Simulation summary

r2SCAN+rVV10 gives AlGaSr2Se5 (space group Cmc21, #36) a density of states effective mass for electrons of 0.65 mₑ, a N_c at 300 K of 1.3e+19 cm⁻³, an energy separation between the two lowest conduction bands of 0.22 eV, an effective mass of a hole (m*_h) of 0.90 mₑ, a hole density-of-states effective mass of 1.3 mₑ and a N_v at 300 K of 3.7e+19 cm⁻³.

DFT-r2SCAN gives Pb3Fr2O6 (space group C2/m, #12) a density of states effective mass for electrons of 4.0 mₑ, a N_c at 300 K of 2e+20 cm⁻³, an energy separation between the two lowest conduction bands of 1.34 eV, an effective mass of a hole (m*_h) of 6.0 mₑ, a hole density-of-states effective mass of 12 mₑ and a N_v at 300 K of 1.1e+21 cm⁻³.

r2SCAN+rVV10 gives CeNa2GeTe4 (space group P2/m, #10) a density of states effective mass for electrons of 30 mₑ, a N_c at 300 K of 4.1e+21 cm⁻³, an energy separation between the two lowest conduction bands of 0.00 eV, an effective mass of a hole (m*_h) of 0.81 mₑ, a hole density-of-states effective mass of 3.7 mₑ and a N_v at 300 K of 1.8e+20 cm⁻³.

DFT-r2SCAN predicts that KLiNd2Mo4O16 (space group C2/c) has a density of states effective mass for electrons of 11 mₑ, a N_c at 300 K of 9.6e+20 cm⁻³, an energy separation between the two lowest conduction bands of 0.00 eV, an effective mass of a hole (m*_h) of 4.2 mₑ, a hole density-of-states effective mass of 4.5 mₑ and a N_v at 300 K of 2.4e+20 cm⁻³.

DFT-r2SCAN predicts that HfNF (space group P21/c, #14) has a density of states effective mass for electrons of 1.7 mₑ, a N_c at 300 K of 5.7e+19 cm⁻³, an energy separation between the two lowest conduction bands of 0.07 eV, an effective mass of a hole (m*_h) of 0.86 mₑ, a hole density-of-states effective mass of 4.8 mₑ and a N_v at 300 K of 2.6e+20 cm⁻³.

r2SCAN+rVV10 gives nitronium nitrate (N2O5) a density of states effective mass for electrons of 11 mₑ, a N_c at 300 K of 9.3e+20 cm⁻³, an energy separation between the two lowest conduction bands of 0.01 eV, an effective mass of a hole (m*_h) of 3.9 mₑ, a hole density-of-states effective mass of 5.1 mₑ and a N_v at 300 K of 2.9e+20 cm⁻³.

r2SCAN+rVV10 predicts that TlCsIBr (space group R3m, #160) has a density of states effective mass for electrons of 0.40 mₑ, a N_c at 300 K of 6.3e+18 cm⁻³, an energy separation between the two lowest conduction bands of 1.34 eV, an effective mass of a hole (m*_h) of 2.3 mₑ, a hole density-of-states effective mass of 3.2 mₑ and a N_v at 300 K of 1.5e+20 cm⁻³.

DFT-r2SCAN gives WN2 (space group Fd-3m, #227) a density of states effective mass for electrons of 0.37 mₑ, a N_c at 300 K of 5.6e+18 cm⁻³, an energy separation between the two lowest conduction bands of 0.00 eV, an effective mass of a hole (m*_h) of 0.43 mₑ, a hole density-of-states effective mass of 4.1 mₑ and a N_v at 300 K of 2.1e+20 cm⁻³.

DFT-r2SCAN predicts that CuPaBO5 (space group C2/c) has a density of states effective mass for electrons of 5.8 mₑ, a N_c at 300 K of 3.5e+20 cm⁻³, a CB1–CB2 separation within the CBM spin channel of 0.04 eV, an effective mass of a hole (m*_h) of 4.7 mₑ, a hole density-of-states effective mass of 6.7 mₑ and a N_v at 300 K of 4.4e+20 cm⁻³.

r2SCAN+rVV10 predicts that GaCuIBr3 (space group P1, #1) has a density of states effective mass for electrons of 0.46 mₑ, a N_c at 300 K of 7.7e+18 cm⁻³, an energy separation between the two lowest conduction bands of 1.77 eV, an effective mass of a hole (m*_h) of 3.8 mₑ, a hole density-of-states effective mass of 4.8 mₑ and a N_v at 300 K of 2.7e+20 cm⁻³.

r2SCAN+rVV10 gives Tm2NdTl3Se6 (space group C2/m, #12) a density of states effective mass for electrons of 3.4 mₑ, a N_c at 300 K of 1.5e+20 cm⁻³, an energy separation between the two lowest conduction bands of 0.02 eV, an effective mass of a hole (m*_h) of 0.28 mₑ, a hole density-of-states effective mass of 0.31 mₑ and a N_v at 300 K of 4.3e+18 cm⁻³.

r2SCAN+rVV10 predicts that AgNa2Sb (space group Cmcm, #63) has a density of states effective mass for electrons of 0.55 mₑ, a N_c at 300 K of 1e+19 cm⁻³, an energy separation between the two lowest conduction bands of 0.01 eV, an effective mass of a hole (m*_h) of 0.54 mₑ, a hole density-of-states effective mass of 0.57 mₑ and a N_v at 300 K of 1.1e+19 cm⁻³.

r2SCAN+U gives VCa2O3 (space group P-3m1, #164) a density of states effective mass for electrons of 3.3 mₑ, a N_c at 300 K of 1.5e+20 cm⁻³, a CB1–CB2 separation within the CBM spin channel of 0.00 eV, an effective mass of a hole (m*_h) of 13 mₑ, a hole density-of-states effective mass of 20 mₑ and a N_v at 300 K of 2.2e+21 cm⁻³.

r2SCAN+U gives Ni2Fe3SbP6O24 (space group R3, #146) a density of states effective mass for electrons of 20 mₑ, a N_c at 300 K of 2.2e+21 cm⁻³, a CB1–CB2 separation within the CBM spin channel of 0.01 eV, a separation between the spin-up and spin-down conduction band minima of 0.12 eV, an effective mass of a hole (m*_h) of 3.6 mₑ and a hole density-of-states effective mass of 3.8 mₑ.

DFT-r2SCAN predicts that ZnCdGe2As4 (space group I-4, #82) has a density of states effective mass for electrons of 0.031 mₑ, a N_c at 300 K of 1.4e+17 cm⁻³, an energy separation between the two lowest conduction bands of 1.17 eV, an effective mass of a hole (m*_h) of 0.34 mₑ, a hole density-of-states effective mass of 0.55 mₑ and a N_v at 300 K of 1e+19 cm⁻³.

r2SCAN+rVV10 gives H3OF (space group Pnma, #62) a density of states effective mass for electrons of 0.54 mₑ, a N_c at 300 K of 9.9e+18 cm⁻³, an energy separation between the two lowest conduction bands of 3.85 eV, an effective mass of a hole (m*_h) of 5.7 mₑ, a hole density-of-states effective mass of 8.6 mₑ and a N_v at 300 K of 6.3e+20 cm⁻³.

r2SCAN+rVV10 gives C14H12O8S4 (space group P-1, #2) a density of states effective mass for electrons of 4.8 mₑ, a N_c at 300 K of 2.6e+20 cm⁻³, an energy separation between the two lowest conduction bands of 0.37 eV, an effective mass of a hole (m*_h) of 2.8 mₑ, a hole density-of-states effective mass of 3.3 mₑ and a N_v at 300 K of 1.5e+20 cm⁻³.

r2SCAN+U predicts that CsFe2F6 (space group Pnma) has a density of states effective mass for electrons of 37 mₑ, a N_c at 300 K of 5.7e+21 cm⁻³, a CB1–CB2 separation within the CBM spin channel of 0.00 eV, a hole density-of-states effective mass of 33 mₑ, a N_v at 300 K of 4.8e+21 cm⁻³ and a separation of the two highest valence bands in the VBM spin channel of 0.00 eV.

r2SCAN+U predicts that Pd3NiK4O8 (space group C2/m, #12) has a density of states effective mass for electrons of 1.3 mₑ, a N_c at 300 K of 3.7e+19 cm⁻³, a CB1–CB2 separation within the CBM spin channel of 0.22 eV, an effective mass of a hole (m*_h) of 1.9 mₑ, a hole density-of-states effective mass of 2.3 mₑ and a N_v at 300 K of 8.9e+19 cm⁻³.

DFT-r2SCAN gives Al2S3 (space group I41/amd) a density of states effective mass for electrons of 0.42 mₑ, a N_c at 300 K of 6.9e+18 cm⁻³, an energy separation between the two lowest conduction bands of 0.06 eV, an effective mass of a hole (m*_h) of 1.2 mₑ, a hole density-of-states effective mass of 4.3 mₑ and a N_v at 300 K of 2.2e+20 cm⁻³.

DFT-r2SCAN predicts that Li2KRbS2 (space group P4mm, #99) has a density of states effective mass for electrons of 0.37 mₑ, a N_c at 300 K of 5.7e+18 cm⁻³, an energy separation between the two lowest conduction bands of 0.68 eV, an effective mass of a hole (m*_h) of 1.6 mₑ, a hole density-of-states effective mass of 3.5 mₑ and a N_v at 300 K of 1.6e+20 cm⁻³.

r2SCAN+U gives Pa2Mn2Li8O11 (space group P1, #1) a density of states effective mass for electrons of 2.4 mₑ, a N_c at 300 K of 9.4e+19 cm⁻³, a CB1–CB2 separation within the CBM spin channel of 0.37 eV, a separation between the spin-up and spin-down conduction band minima of 0.14 eV, an effective mass of a hole (m*_h) of 6.8 mₑ and a hole density-of-states effective mass of 4.5 mₑ.

r2SCAN+U gives ahlfeldite (NiSeO3·2H2O) a density of states effective mass for electrons of 13 mₑ, a N_c at 300 K of 1.2e+21 cm⁻³, a CB1–CB2 separation within the CBM spin channel of 0.00 eV, an effective mass of a hole (m*_h) of 12 mₑ, a hole density-of-states effective mass of 12 mₑ and a N_v at 300 K of 1.1e+21 cm⁻³.

DFT-r2SCAN gives CsCl-type CaO a density of states effective mass for electrons of 1.4 mₑ, a N_c at 300 K of 4e+19 cm⁻³, an energy separation between the two lowest conduction bands of 0.00 eV, an effective mass of a hole (m*_h) of 0.80 mₑ, a hole density-of-states effective mass of 2.3 mₑ and a N_v at 300 K of 8.9e+19 cm⁻³.

DFT-r2SCAN gives Sr2PoO4 (space group Pbam, #55) a density of states effective mass for electrons of 2.2 mₑ, a N_c at 300 K of 8e+19 cm⁻³, an energy separation between the two lowest conduction bands of 0.00 eV, an effective mass of a hole (m*_h) of 2.1 mₑ, a hole density-of-states effective mass of 4.8 mₑ and a N_v at 300 K of 2.7e+20 cm⁻³.

r2SCAN+rVV10 gives NaB6C6N12H30I (space group R-3, #148) a density of states effective mass for electrons of 1.6 mₑ, a N_c at 300 K of 4.9e+19 cm⁻³, an energy separation between the two lowest conduction bands of 0.34 eV, an effective mass of a hole (m*_h) of 31 mₑ, a hole density-of-states effective mass of 13 mₑ and a N_v at 300 K of 1.2e+21 cm⁻³.

r2SCAN+U+rVV10 gives PdCo2KCl8 (space group P-1, #2) a density of states effective mass for electrons of 5.8 mₑ, a N_c at 300 K of 3.5e+20 cm⁻³, a CB1–CB2 separation within the CBM spin channel of 2.18 eV, a separation between the spin-up and spin-down conduction band minima of 0.30 eV, an effective mass of a hole (m*_h) of 2.7 mₑ and a hole density-of-states effective mass of 1.7 mₑ.

r2SCAN+rVV10 predicts that UHI2 (space group R3m, #160) has a density of states effective mass for electrons of 1.1 mₑ, a N_c at 300 K of 3e+19 cm⁻³, a CB1–CB2 separation within the CBM spin channel of 0.20 eV, an effective mass of a hole (m*_h) of 8.5 mₑ, a hole density-of-states effective mass of 11 mₑ and a N_v at 300 K of 9.4e+20 cm⁻³.

r2SCAN+rVV10 gives Sr2P2S6·10H2O (space group P-1, #2) a density of states effective mass for electrons of 1.2 mₑ, a N_c at 300 K of 3.1e+19 cm⁻³, an energy separation between the two lowest conduction bands of 0.16 eV, an effective mass of a hole (m*_h) of 41 mₑ, a hole density-of-states effective mass of 13 mₑ and a N_v at 300 K of 1.1e+21 cm⁻³.

DFT-r2SCAN predicts that Mo4Nd2O15 (space group P-1, #2) has a density of states effective mass for electrons of 8.9 mₑ, a N_c at 300 K of 6.7e+20 cm⁻³, an energy separation between the two lowest conduction bands of 0.29 eV, an effective mass of a hole (m*_h) of 13 mₑ, a hole density-of-states effective mass of 10 mₑ and a N_v at 300 K of 7.9e+20 cm⁻³.

r2SCAN+rVV10 gives InPbI2Cl (space group Cmcm, #63) a density of states effective mass for electrons of 0.74 mₑ, a N_c at 300 K of 1.6e+19 cm⁻³, an energy separation between the two lowest conduction bands of 0.04 eV, an effective mass of a hole (m*_h) of 1.0 mₑ, a hole density-of-states effective mass of 1.8 mₑ and a N_v at 300 K of 6.1e+19 cm⁻³.

DFT-r2SCAN gives Ga4PbBaO8 (space group Imm2, #44) a density of states effective mass for electrons of 2.8 mₑ, a N_c at 300 K of 1.2e+20 cm⁻³, an energy separation between the two lowest conduction bands of 0.88 eV, an effective mass of a hole (m*_h) of 5.9 mₑ, a hole density-of-states effective mass of 7.3 mₑ and a N_v at 300 K of 4.9e+20 cm⁻³.